DFT results

crystal & space group & method & result \\
\hline
GaCrNbC & No. 186 & SevenNet-l3i5 (machine-learned potential) & cell volume V (8 atoms) 105.5 Å³ \\
Pb2ZrSnO6 & Pmm2 & PET-OMAD-S (machine-learned potential) & volume of the conventional unit cell (10 atoms) 140.5 Å³; volume per atom 14.05 Å³ \\